Calculated properties

Q: What does r2SCAN give for Co4Sb3AsS4 (P1)?
A: The conduction-band effective mass is 2.36 m0.

Q: What does TASK give for Ag2ZnSiTe4 (I-4) (remark: doubtful)?
A: The conduction-band effective mass is 0.35 m0.

Task: estimate the r2SCAN result for the bismuth indium sulfide Bi3In5S12 (C2/m).
Answer: conduction-band effective mass 0.93 m0

Task: estimate the WC result for La2STeH2 (P-3m1).
Answer: conduction-band effective mass 0.35 m0

Q: What does r2SCAN give for the lithium thorium phosphide Li5ThP3 (Cmcm)?
A: The conduction-band effective mass is 0.42 m0.

Q: What does r²SCAN+D3(BJ) give for C2H8ClN5O (P-1) (-4.5% uniaxial strain along [001], other dimensions held) (remark: doubtful)?
A: The conduction-band effective mass is 4.69 m0.

Q: What does AM05 give for SnRb2Br2I2 (I4/mmm) (at the lattice parameters of Rb2GeBr2I2)?
A: The conduction-band effective mass is 0.10 m0.

Task: estimate the PBEsol result for ordered Cs0.5K0.5HCl2 (I422) (at the lattice parameters of CsKH2Br4).
Answer: conduction-band effective mass 0.46 m0

Task: estimate the r2SCAN result for LiRb2OCl (P4/mmm).
Answer: conduction-band effective mass 0.43 m0

Task: estimate the PBEsol result for ZnSnSSe (R3m).
Answer: conduction-band effective mass 0.48 m0

Q: What does r²SCAN+rVV10 give for Na2CeUSe4 (P2/m)?
A: The conduction-band effective mass is 0.80 m0.

Q: What does r2SCAN give for the potassium mercury indium fluoride KHgInF6 (P-31c)?
A: The conduction-band effective mass is 0.73 m0.

Q: What does r²SCAN+rVV10 give for CuC8H16S4I (I4)?
A: The conduction-band effective mass is 1.70 m0.

Q: What does r2SCAN give for K2ZrTe3O12 (R-3m)?
A: The conduction-band effective mass is 0.49 m0.

Task: estimate the r2SCAN result for the rubidium lithium copper hydride Rb2LiCuH4 (Fddd).
Answer: conduction-band effective mass 0.46 m0

Q: What does r2SCAN give for the copper neptunium fluoride CuNpF6 (I4/m)?
A: The conduction-band effective mass is 4.60 m0.